formula  symmetry  system  method  remark  result  lab value
ZnGaON  Pca21  -  r2SCAN meta-GGA  -  atomic volume 11.6 A^3/atom  -
Au12InSi  R-3  -  PET-OMAD-S (machine-learned potential)  -  GH 15.49 GPa; VRH-averaged elastic modulus E 44.78 GPa; single-crystal elastic constant C11 191.8 GPa; single-crystal elastic constant C12 134.2 GPa; single-crystal elastic constant C13 126.2 GPa; single-crystal elastic constant C33 129.1 GPa  -
magnesium orthogermanate  Fd-3m  -  HSE06 hybrid DFT  -  calculated bandgap 5.28 eV  Mg2GeO4 (spinel, Fd-3m): optical gap 5.1 eV (film, spectroscopic ellipsometry)
Zn4O(AsO4)2  P21/c  oxygen monovacancy (V_O), on the 4e position, fractional coordinates 0.49, 0.17, 0.01  r²SCAN with HSE06 band edges  further charges may be stable  E_ZPL (hole capture, initial charge 0) 2.20 eV; Franck–Condon shift for hole capture at charge 0 1.26 eV; mean energy of the phonons coupled to hole capture by a centre of charge 0 34 meV; lower bound on the HR factor for hole capture at charge 0 37.0; ΔEb (classical, nonradiative hole capture, q = 0) 0.18 eV; luminescence band maximum for radiative capture of a hole by the defect with charge 0 0.94 eV  -
hexagonal tricobalt nitride  -  -  r²SCAN+DMFT at 600 K with a fixed double counting  -  minimum of the magnetic-ion character at the VBM and at the CBM (DMFT, 0 if gapless or if the gap is set by a wide band) 0.00 %  -
C10H12N4O3  P21  -  r²SCAN+rVV10  -  electron effective mass for density of states calculations 8.8 m₀; Nc at room temperature 6.5e+20 cm^-3; energy offset of the second conduction band from the first 0.00 eV; effective hole mass 16 m₀; density-of-states mass md* for holes 12 m₀; effective density of states at the valence band edge at room temperature 1.1e+21 cm^-3  -
Zr2NiP2  P63/mmc  -  r2SCAN meta-GGA  -  R at λ = 450 nm 43 %; R at λ = 550 nm 56 %; R at λ = 633 nm 52 %; R at λ = 650 nm 51 %  -
CsRb2MnO4  I-42m  -  r²SCAN+U shifted to the HSE06 gap  -  RI (long-wavelength limit) 1.74; high-frequency dielectric constant ε∞ 3.04; refractive index at 589 nm 1.78; Δn(λ → ∞) 0.011; birefringence value (Δn) at λ = 589 nm 0.014; Abbe value 25  -